Calculated properties

gunningite (ZnSO4·H2O), temperature: 300 K / r2SCAN / frequency below which heat is carried in 100 nm grains (50%): 70 cm-1